When the (110) surface of Ra₃SnO (space group Pm3̄m, No. 221) is calculated with r²SCAN+rVV10, the γ_surf is 0.54 J m-2. We ran r²SCAN+SOC on the (110) surface of Sc₅RuPd₄ (space group P4/mmm, No. 123) (thickness t = 6.9 Å) (remark: doubtful: it includes the strain energy of another functional's geometry) and found that its γ_surf is 1.50 J m-2.